DFT results

| crystal | symmetry | system | functional | remark | result |
|---|---|---|---|---|---|
| europium silver tin selenide (EuAg2SnSe4) | #23 | - | r2SCAN+rVV10 | - | Sn–Se nearest-neighbor distance 2.54 Å; Ag–Se nearest-neighbor distance 2.59 Å; Eu–Se nearest-neighbor distance 3.25 Å |
| C | - | Cu migration by the interstitial mechanism, diamond-cubic, charge 0, unpaired electrons: 1 | HSE06 | - | barrier to long-range migration in 3D 0.12 eV |
| Rb3As2Cl9 | #164 | - | r2SCAN+rVV10 | - | me* in the ab plane 0.55 m_e; electron effective mass along the c axis 0.51 m_e |
| Al (110)/single-layer α-In2Se3 (tetrahedral In down) contact | - | - | r2SCAN+rVV10 | the sheet didn't stay whole | unrelaxed work of adhesion 1.57 J m⁻²; interlayer distance 2.47 Å; work function Φ of the contact 4.15 eV; shift of the vacuum level caused by the 2D overlayer 1.34 eV |
| Ca2Rh2Tl3 intermetallic | #12 | - | r²SCAN | - | Fermi-level density of states g(EF) in the presence of SOC 0.36 per eV per atom |
| AgAsSe | Pnma | - | r²SCAN | - | rigidity modulus 11 GPa; elastic modulus 30 GPa |
| francium yttrium selenide (FrYSe4) | #125 | - | r2SCAN+rVV10 shifted to the HSE06 gap | - | refractive index in the long-wavelength limit 2.56; electronic contribution to the dielectric constant 6.56; real part of the complex refractive index at 589 nm 2.83; zero-frequency electronic birefringence Δn(0) 0.459; birefringence at 589 nm 0.639; direct optical absorption onset E_onset at 1 μm⁻¹ 2.46 eV |
| CdIn4P4Se | #160 | Se-site vacancy (VSe) | r2SCAN+rVV10 with HSE06 band edges | - | E_ZPL (electron capture, initial charge +2) 0.75 eV; lattice relaxation energy for electron capture by the +2 charge state 0.72 eV; avg. phonon energy (e⁻ capture at q = +2) 12 meV; lower-bound Huang-Rhys factor for capture of an electron by the defect with charge +2 58.6; classical electron capture barrier for charge state +2 0.00 eV |